Computed values

At the HSE06+D3(BJ) level, C10H4Cl4N2O2 [C2/c] shows a theoretical bandgap of 3.66 eV. According to LDA+U, ZnCu3O4 [Pm-3m] has a theoretical bandgap of 0.00 eV. At the DFT (r2SCAN) level, Al1 Co4 Mn3 [Im-3m, No. 229] shows a theoretical density of 7.79 g/cm3, an E_coh of 4.26 eV/atom and a density of states at the Fermi level of 0.511 per eV per atom. At the Stillinger-Weber (force field) level, Cd1 Hg3 S3 Te1 [R3m, No. 160] shows an elastic stiffness coefficient c44 of 21.34 GPa, a Voigt-Reuss-Hill Poisson ratio ν_VRH of 0.324, a polycrystalline longitudinal elastic wave velocity v_l of 3.551 km/s, a v_t (polycrystal) of 1.814 km/s and a Θ_D (elastic) of 201.6 K. At the hybrid DFT (HSE06) level, Mg2YSbO6 [R3] shows a V/N of 11.6 A^3/atom. According to DFT (r2SCAN), As1 Ru5 Sc6 [Immm, No. 71] has a real part of the relative permittivity at 633 nm of 1.1 and an imaginary permittivity ε″ at 633 nm of 14. According to MPB, on r2SCAN+D4 with the gap of HSE06, 2H-MoTe2 [P63/mmc, No. 194] (gap: HSE06, wavelength: 1550, height: 310) has a minimum pitch between two waveguides at 1550 nm of 745 nm. At the DFT (r2SCAN) level, Ca1 O6 Pt3 [Cmmm, No. 65] shows a ΔE_hull of 0.0 meV per atom, an E_coh of 4.86 eV/atom, a theoretical density of 10.08 g/cm3 and a ΔE_f with SOC of -1.256 eV/atom. At the DFT (r2SCAN) level, half-Heusler ScNiSb [F-43m] shows a stiffness coefficient c11 of 218 GPa, a stiffness coefficient c12 of 60.4 GPa and a stiffness coefficient c44 of 71.4 GPa. At the hybrid DFT (HSE06) level, Sm on Ba's site in Ba4TiSb4 [P42/nmc] (remark: 4f levels left out) shows a transition level ε(+/0) measured from the VBM of 0.82 eV and a transition level ε(+/0) measured down from the CBM of 0.27 eV. At the DFT (r2SCAN) level, Cu1 Ga1 Ge1 Te4 [I-4, No. 82] shows an ordinary refractive index of 3.614 and a n_c of 3.585. According to HSE03, Cu4 N12 O1 P6 [I-43m, No. 217] has a theoretical bandgap of 0.00 eV. According to DFT (LDA), As1 Au1 Sr2 [R3m, No. 160] has a ΔE_f of -0.83 eV/atom. According to DFT (r2SCAN), Al4 Ga4 Mn4 Y1 [I4/mmm, No. 139] has an Im ε_inter at ħω = 0.5 eV of 77, an Im ε_inter at ħω = 0.75 eV of 46, an Im ε_inter at ħω = 1 eV of 38, an Im ε_inter at ħω = 1.25 eV of 27, an Im ε_inter at ħω = 1.5 eV of 20 and an Im ε_inter at ħω = 2 eV of 15. According to DFT (LDA), Cl1 Cs1 I6 [R-3m, No. 166] has a lowest zone-centre optic mode frequency (negative when imaginary) of -54.60 1/cm. At the DFT (r2SCAN) level, the Mössbauer hyperfine parameters of 193Ir in Ir1 Ni2 Pt2 [R-3m, No. 166] shows a δ(Ir) relative to metallic Ir of 0.53 mm/s. According to DFT (r2SCAN), Ir1 O6 Sc1 Sr1 [P312, No. 149] (calculated at 600 K) has a median heat-carrier MFP of 8.6 nm, a median v_g of heat-carrying phonons of 2.3 km/s and a median relaxation time τ of the heat carriers of 3.6 ps. At the DFT (r2SCAN) level, Al1 Ir2 Sc1 [Fm-3m, No. 225] shows a number of electrons in occupied 3d states per Sc atom of 1.9, an occupied Sc 3d band center relative to the Fermi level of -3.50 eV, a number of electrons in occupied 5d states per Ir atom of 8.1, an occupied Ir 5d band center relative to the Fermi level of -3.50 eV, a number of electrons in occupied 3p states per Al atom of 2.3 and an occupied Al 3p band center relative to the Fermi level of -4.41 eV. According to DFT (r2SCAN), Mn3 Pt4 Zn1 [Pmmm, No. 47] has a mean Bader basin volume V_Bader of Mn of 10.1 Å^3, a mean Bader basin volume V_Bader of Pt of 19.0 Å^3 and a mean Bader basin volume V_Bader of Zn of 10.7 Å^3. According to HSE06+SOC, Br3 Nb1 Se1 [P2/c, No. 13] has an intrinsic conductivity per unit relaxation time (σ/τ) along the best-conducting principal axis at T = 900 K of 0.00030 ×10¹⁸ per Ω m s, an undoped electrical conductivity normalised by relaxation time τ (second principal axis, 900 K) of 0.00015 ×10¹⁸ per Ω m s and a smallest principal value of intrinsic σ/τ at 900 K of 4.7e-05 ×10¹⁸ per Ω m s. According to r2SCAN+rVV10, K3 Nb1 S4 [Pnma, No. 62] has a theoretical bandgap of 2.68 eV. According to DFT (PBEsol), zincblende MgSe has a direction-averaged hole mass m_h (harmonic mean) of 0.494 mₑ. According to DFT (r2SCAN), Au6 In2 Ti1 [C2/m, No. 12] has an electronic density of states at the Fermi level N(E_F) of 0.40 per eV per atom. At the r2SCAN+U level, F6 Fe1 Rh1 [R-3, No. 148] shows an average electron effective mass of 1.80 mₑ. According to DFT (r2SCAN), As3 Se5 Y8 [R-3m, No. 166] has a stiffness coefficient c11 of 146 GPa, a stiffness coefficient c12 of 41.0 GPa, a stiffness coefficient c13 of 57.4 GPa, a stiffness coefficient c33 of 123 GPa, a stiffness coefficient c44 of 67.8 GPa and a stiffness coefficient c14 of -23.2 GPa. According to DFT (r2SCAN), LaSe on SiGe(001) has an interface energy of 0.63 J m-2. At the r2SCAN+SOC level, As4 Si1 Sr4 [P-43n, No. 218] shows a SOC-induced valence-band spin splitting of 0.00 meV and a CB spin splitting of 0.00 meV. At the DFT (r2SCAN) level, Ge1 In1 Nb1 O6 [P42nm, No. 102] shows a stiffness coefficient c11 of 283 GPa, a stiffness coefficient c12 of 181 GPa, a stiffness coefficient c13 of 154 GPa, a stiffness coefficient c33 of 452 GPa, a stiffness coefficient c44 of 85.2 GPa and a stiffness coefficient c66 of 209 GPa. According to r2SCAN+U, Mg3 Mn1 Ni3 O8 [R-3m, No. 166] has a ΔE_f of -2.11 eV/atom. According to DFT (r2SCAN), Ir1 N2 Pt1 Sr2 [Pmmm, No. 47] has a V/N of 18.7 A^3/atom. At the HSE06+SOC level, electrons in La2CrO6 [C2/c] (remark: The electrons are so heavy that they may hop rather than move in bands, which the calculation assumes) shows a S at carrier concentration 1e+18 cm⁻³ and T = 600 K of -838 uV/K, a S at carrier concentration 1e+19 cm⁻³ and T = 600 K of -639 uV/K, a S at carrier concentration 1e+20 cm⁻³ and T = 600 K of -442 uV/K and a S at carrier concentration 1e+21 cm⁻³ and T = 600 K of -248 uV/K. According to DFT (r2SCAN), TbPO4 [I41/amd] has a B/G ratio of 2.38, a v_l of 6.43 km/s, a transverse acoustic velocity of 3.34 km/s, an average speed of sound of 3.73 km/s, a Debye temperature of 484 K and a κ_min of 1.4 W/m-K.